First-principles data

r2SCAN+rVV10 with HSE06 band edges predicts that a P4_2/mnm CrO2(100)/Fm-3m CaS(100) Schottky contact (remark: this method failed a lab check: a barrier's change between two metals on one substrate) has an n-type Schottky barrier height of 2.95 eV and a p-type Schottky barrier height of 0.447 eV.

r2SCAN with HSE06 band edges predicts that a CrB/AlGaAs2(110) Schottky junction (remark: this method failed its lab check) has an n-type Schottky barrier height of 0.68 eV and a p-type Schottky barrier height of 1.06 eV.

r2SCAN with HSE06 band edges predicts that a CoSn2/α-Ga2O3(0001) Schottky junction (remark: this method failed its lab check) has an n-type Schottky barrier height of 1.29 eV and a p-type Schottky barrier height of 3.34 eV.

As measured, Pd on Si has a Schottky barrier for electrons of 0.75 eV (300 K, n-type) and a Schottky barrier for holes of 0.488 eV (p-type, I-V). r2SCAN with HSE06 band edges predicts that a Pd/Si(111) Schottky junction has an n-type Schottky barrier height of 0.62 eV and a p-type Schottky barrier height of 0.49 eV.

r2SCAN with HSE06 band edges gives a VNi2/AlGaN2(000-1) Schottky junction (remark: this method failed its lab check) an n-type Schottky barrier height of 1.65 eV and a p-type Schottky barrier height of 2.54 eV.

r2SCAN with HSE06 band edges gives ZrPt3 on InGaAs2(001) (remark: this method failed its lab check) an n-type Schottky barrier height of 0.04 eV and a p-type Schottky barrier height of 0.48 eV.

r2SCAN+rVV10 with HSE06 band edges predicts that a Pbcn W2C(010)/P6_3mc ZnO(10-10) Schottky contact (remark: this method failed a lab check: a barrier's change between two metals on one substrate) has an n-type Schottky barrier height of -0.13 eV and a p-type Schottky barrier height of 2.66 eV.

r2SCAN with HSE06 band edges predicts that a Nb3Ga2/c-BN(001) Schottky junction (remark: this method failed its lab check) has an n-type Schottky barrier height of 3.19 eV and a p-type Schottky barrier height of 2.60 eV.

Experiment gives Pb on Si a Schottky barrier for electrons of 0.79 eV (300 K, n-type, highest reported value) and a Schottky barrier for holes of 0.55 eV (300 K, p-type). r2SCAN with HSE06 band edges gives Pb on Si(001) an n-type Schottky barrier height of 0.781 eV and a p-type Schottky barrier height of 0.338 eV.

r2SCAN+rVV10 with HSE06 band edges predicts that a Ta(110)/anatase-structured TiO2(001) stack has an n-type Schottky barrier height of 0.07 eV.

r2SCAN+rVV10 with HSE06 band edges gives a Cu(111)/NaCl(001) stack an n-type Schottky barrier height of 3.02 eV.

When Pt on GaN is measured, the Schottky barrier for electrons is 1.04 eV (n-type) and the Schottky barrier for holes is 1.4 eV (chemically cleaned, air-exposed surface, SXPS). r2SCAN with HSE06 band edges gives Pt on GaN(000-1) (remark: this method failed its lab check) an n-type Schottky barrier height of 0.88 eV and a p-type Schottky barrier height of 2.28 eV.

r2SCAN+rVV10 with HSE06 band edges gives a C2/m TaSb2(001)/P2_1/c ZrO2(11-1) Schottky contact (remark: this method failed a lab check: a barrier's change between two metals on one substrate) an n-type Schottky barrier height of 1.21 eV and a p-type Schottky barrier height of 3.99 eV.

r2SCAN with HSE06 band edges predicts that Zr5Si3 on GaSb(001) (remark: this method failed a lab check: a barrier's change between two contacts on one III–V crystal; this method failed a lab check: a barrier's change between two nitrides or other such compounds on Si or Ge) has an n-type Schottky barrier height of 0.49 eV and a p-type Schottky barrier height of 0.04 eV.

r2SCAN+rVV10 with HSE06 band edges predicts that R-3m Sb(0001) on Pmna PdP2O6(210) (remark: this method failed a lab check: a barrier's change between two metals on one substrate) has an n-type Schottky barrier height of 2.27 eV and a p-type Schottky barrier height of 1.68 eV.

r2SCAN with HSE06 band edges gives an In/AlGaAs2(001) Schottky junction (remark: this method failed a lab check: a barrier's change between two contacts on one III–V crystal; this method failed a lab check: a barrier's change between two nitrides or other such compounds on Si or Ge) an n-type Schottky barrier height of 1.15 eV and a p-type Schottky barrier height of 0.59 eV.

r2SCAN with HSE06 band edges predicts that a NbSi2/AlAs(001) Schottky junction (remark: this method failed a lab check: a barrier's change between two contacts on one III–V crystal; this method failed a lab check: a barrier's change between two nitrides or other such compounds on Si or Ge) has an n-type Schottky barrier height of 0.87 eV and a p-type Schottky barrier height of 1.12 eV.

r2SCAN with HSE06 band edges predicts that a ScAs/c-BN(110) Schottky junction (remark: this method failed its lab check) has an n-type Schottky barrier height of 2.76 eV and a p-type Schottky barrier height of 3.02 eV.

r2SCAN+rVV10 with HSE06 band edges gives the 1L MoSi2N4/NbS2 interface (remark: this method failed a lab check: a barrier's change between two contacts, against spectra) an n-type Schottky barrier height of 1.97 eV and a p-type Schottky barrier height of 0.404 eV.

r2SCAN+rVV10 with HSE06 band edges predicts that an Im-3m Cr(100)/P2_13 RuSi(100) Schottky contact (remark: this method failed a lab check: a barrier's change between two metals on one substrate) has an n-type Schottky barrier height of 0.44 eV and a p-type Schottky barrier height of 0.25 eV.

r2SCAN+rVV10 with HSE06 band edges gives a Fm-3m Co2MnSn(111)/P-3m1 BaMg2P2(0001) Schottky contact (remark: this method failed a lab check: a barrier's change between two metals on one substrate) an n-type Schottky barrier height of 0.18 eV and a p-type Schottky barrier height of 1.58 eV.

r2SCAN with HSE06 band edges predicts that a Zr2Pd/diamond(100) Schottky junction (remark: this method failed its lab check) has an n-type Schottky barrier height of 3.68 eV and a p-type Schottky barrier height of 1.62 eV.

r2SCAN with HSE06 band edges gives an Y5Si3/c-BN(110) Schottky junction (remark: this method failed its lab check) an n-type Schottky barrier height of 2.16 eV and a p-type Schottky barrier height of 3.62 eV.

r2SCAN+rVV10 with HSE06 band edges predicts that a P6_3/mcm Sc5Si3(10-10)/Pm-3m KTaO3(110) Schottky contact (remark: this method failed a lab check: a barrier's change between two metals on one substrate) has an n-type Schottky barrier height of -0.198 eV and a p-type Schottky barrier height of 3.63 eV.

r2SCAN+rVV10 with HSE06 band edges predicts that a Pm-3m TiIr3(110)/F-43m AlSb(110) Schottky contact (remark: this method failed a lab check: a barrier's change between two metals on one substrate) has an n-type Schottky barrier height of 1.12 eV and a p-type Schottky barrier height of 0.434 eV.

r2SCAN+rVV10 with HSE06 band edges gives a P6_3/mmc Tc(0001)/P-3m1 La2O2S(0001) Schottky contact (remark: this method failed a lab check: a barrier's change between two metals on one substrate) an n-type Schottky barrier height of 1.11 eV and a p-type Schottky barrier height of 2.97 eV.

r2SCAN+rVV10 with HSE06 band edges predicts that a R-3m PtCoO2(0001)/R-3m Ba3V2O8(0001) Schottky contact (remark: this method failed a lab check: a barrier's change between two metals on one substrate) has an n-type Schottky barrier height of 0.385 eV and a p-type Schottky barrier height of 4.96 eV.

r2SCAN+rVV10 with HSE06 band edges gives a P6_3/mmc RhTe(10-10)/F-43m BeS(110) Schottky contact (remark: this method failed a lab check: a barrier's change between two metals on one substrate) an n-type Schottky barrier height of 1.64 eV and a p-type Schottky barrier height of 2.44 eV.

r2SCAN with hybrid band edges predicts that BeO0.61N0.26 on a 4H-SiC substrate (remark: a learned potential made the glass; this method failed a lab check: barrier for electrons) has a CBO (BeO0.61N0.26 minus 4H-SiC) of 1.659 eV.

HSE06 hybrid DFT predicts that Al in place of Si at the interface of Ti5Si3(10-11) on Si(001) (1.69×10¹⁴ per cm²) (remark: another sort of site lies lower; a nearly equal site gives another shift; an idealized interface; the same calculation in r2SCAN failed its lab check) has an electron SBH of 0.66 eV and a Schottky barrier height to p-type material, φ_Bp of 0.49 eV.

r2SCAN with HSE06 band edges predicts that a Pd3P/AlP(001) Schottky junction (remark: this method failed its lab check) has an n-type Schottky barrier height of 0.74 eV and a p-type Schottky barrier height of 1.52 eV.

r2SCAN with HSE06 band edges predicts that a PtSi/Si(100) Schottky junction, with interfacial N (remark: this method failed its lab check) has an n-type Schottky barrier height of 0.89 eV and a p-type Schottky barrier height of 0.22 eV.